First-principles data

Compound & Space group & Functional & Result \\
\hline
Li₂TlAsO₄ & No. 121 & r2SCAN+D4 & cell volume V 210.7 Å³; number of atoms in the cell 16; volume per atom 13.17 Å³ \\
L12 Cu₃Al & No. 221 & r2SCAN & volume of the unit cell (Z = 1) 48.28 Å³; volume per atom 12.07 Å³ \\
In₂Ga₂P₃Sb & No. 38 & MACE-MPA-0 (machine-learned potential) & cell volume V 412.6 Å³; number of formula units Z 2 \\
delafossite copper(I) gallium oxide & - & LDA & cell volume V (hexagonal axes) 127.9 Å³; number of atoms in the cell 12 \\